Computed values

Compound	Symmetry	Functional	Result
palladium difluoride	Pa-3	DFT (r2SCAN)	unit cell volume (12 atoms) 148.1 Å³
Sc4CoC2O	Pmma	DFT (r2SCAN)	unit cell volume 448.6 Å³; number of formula units Z 4; volume per atom 14.02 Å³
CdMn2SnCl8	P2/m	r2SCAN+U+rVV10	unit cell volume 294.6 Å³; number of atoms in the cell 12
BaHgS2	Pmc21	optB88-vdW	unit cell volume (Z = 4) 451.7 Å³; volume per atom 28.23 Å³